film of hexagonal Mg(10-10) on zircon-type GdVO4(110) by r2SCAN+rVV10 (remark: this method failed a lab check: work of separation) => work of separation per unit area 0.99 J/m²
LiBa3N in P63/mmc by r²SCAN => mass per unit volume 3.50 g cm⁻³, E_hull (compound itself excluded from the hull) -12 meV/atom, cohesion energy 2.87 eV/atom, DOS at the Fermi level 0.59 per eV per atom
Ca2AuZn in No. 11 by r²SCAN => number of 5d electrons per gold atom in filled states 9.8, centroid of the occupied Au 5d PDOS (EF = 0) -4.88 eV, number of 3d electrons per zinc atom in filled states 10, centroid of the occupied Zn 3d PDOS (EF = 0) -7.55 eV
Y4Fe3IrSi4 in No. 115 by r²SCAN => volume magnetization μ0M 0.024 T, spin polarization at the Fermi level 34 %
ordered W0.5Mo0.5Ni in No. 123, Fe substituting for W, 1/8 substitution by r2SCAN+rVV10 => D(E) averaged from about 0.4 eV below to about 0.4 eV above EF 0.893 states/eV per atom, spin polarization near EF -1.92 %, largest on-site spin moment 2.934 μB
TiSn3S7Se in No. 160, under uniaxial strain of +1% in the [0001] direction by PBEsol => CBM effective mass 0.62 mₑ
BaSn(PO4)2 in No. 12, (100) face, O-terminated, with O beneath by r²SCAN => occupied surface-state energy relative to the VBM 1.32 eV, unoccupied surface-state depth (Ec − Ess) 0.92 eV, half the trace of the surface stress tensor (tensile positive) 0.8 N/m
Cu5Au6Al in P2/m by r²SCAN => principal component of the electric field gradient at the aluminum site 0.37 ×10²¹ V/m², asymmetry parameter of the electric field gradient at Al 0.65, magnitude of the Al quadrupole coupling constant 1.30 MHz, highest nuclear quadrupole resonance frequency of aluminum 0.364 MHz
AgCuAl2Te4 in No. 121 by r2SCAN+rVV10 => rms vibrational amplitude of silver in the c direction at 298 K 0.163 Å, rms thermal displacement of Ag atoms normal to the c axis at 298 K 0.151 Å, rms vibrational amplitude of copper in the c direction at 298 K 0.130 Å, rms thermal displacement of Cu atoms normal to the c axis at 298 K 0.139 Å, rms vibrational amplitude of aluminum in the c direction at 298 K 0.114 Å, rms thermal displacement of Al atoms normal to the c axis at 298 K 0.112 Å
La2Au6Sn in No. 164 by r²SCAN => computed energy gap 0.0 eV
Y4AgZnAl2 in No. 166 by r²SCAN => CIE 1976 lightness 77, a* (CIELAB colour) 2, colour coordinate b* 1, CIELAB chroma 3
Ag6TcF12 in No. 148 by r²SCAN => volume magnetization μ0M 0.041 T, spin polarization at the Fermi level 100 %
RbGeI2Br in No. 8 by r2SCAN+rVV10 shifted to the HSE06 gap => computed absorption onset energy minus bandgap 0.09 eV, E_onset (direct absorption, α = 10/μm) 1.88 eV, 589 nm absorption coefficient due to k-conserving transitions 17 per μm, ideal solar cell efficiency for a 0.5 μm thick absorber with direct absorption only 28.7 %
KLiYF5 in No. 14, F vacancy, crystallographic site 4e, x/a = 0.04, y/b = 0.51, z/c = 0.82 by r2SCAN with HSE06 band edges => zero-phonon transition energy for hole capture by the q = 0 defect 7.37 eV, reorganization energy for hole capture by the q = 0 defect 1.78 eV, average phonon energy ⟨ħω⟩ for hole trapping at a defect of charge 0 38 meV, lower bound on the Huang–Rhys factor S for hole capture in charge state 0 46.3, classical activation energy for non-radiative capture of a hole by the defect with charge 0 4.39 eV, luminescence peak if a centre of charge 0 captures a hole radiatively 5.59 eV
alpha-quartz SiO2, F substituting for O neighboring C substituting for Si by r²SCAN => binding energy Eb (energy cost of separating the pair) for (C(Si)–F(O))¹⁺ formed from C(Si)⁰ + F(O)¹⁺ 2.19 eV, binding energy Eb (energy cost of separating the pair) for (C(Si)–F(O))¹⁻ formed from C(Si)⁰ + F(O)¹⁻ 1.08 eV
La7BiSb2N2 in I4/mmm by r2SCAN+rVV10 => plasma energy ħω_p 3.24 eV, root-mean-square Fermi velocity 3.50 ×10⁵ m/s, ρλ 18.6 ×10⁻¹⁶ Ω m², ħω_p,min 1.51 eV, ωp,max 3.82 eV, figure of merit ρλ along the optimal transport axis 13.5 ×10⁻¹⁶ Ω m²
ZnSe(001)–Cu interface by r²SCAN => γ_int 1.17 J/m²
BaSr2TiO5 in No. 71 by r²SCAN => barium phonon band centre 88 cm⁻¹, strontium phonon band centre 157 cm⁻¹, titanium phonon band centre 302 cm⁻¹, oxygen phonon band centre 357 cm⁻¹
C7H6Cl4N2O2 in No. 9 by r2SCAN+rVV10 => elastic modulus c11 20.2 GPa, elastic modulus c12 10.3 GPa, elastic modulus c13 9.4 GPa, elastic modulus c22 19.5 GPa, elastic modulus c23 7.8 GPa, elastic modulus c33 40.5 GPa
Al4TiGeO10 in No. 38 by PBEsol => computed min. direct gap 3.403 eV
Y7Pt2Se2 in No. 44 by r²SCAN => minimum yttrium–platinum bond distance d_min 2.86 Å, minimum yttrium–selenium bond distance d_min 2.99 Å
P63/mmc MoTe2(0001) on Pnma GeS(100) by r2SCAN+rVV10 => work of separation per unit area 0.36 J/m², shortest interatomic distance across the interface 3.54 Å, interface dipole -0.09 eV
PdGeS in No. 29 by r²SCAN => V/N 17 A^3/atom
Mn4Si7 in No. 116, +1.6% uniaxial deformation along [001], cell otherwise fixed by PBEsol => computed energy gap 0.8 eV [expt.: unstrained Mn4Si7 (P-4c2): band gap 0.6 eV (from intrinsic conduction above 500 C, compositions MnSi1.73 to MnSi1.75)]